First-principles data

Within r2SCAN+rVV10, Ca2RuPd [Fm-3m] is found to have a unit cell volume (Z = 4) of 318.2 Å³ and a volume per atom of 19.89 Å³.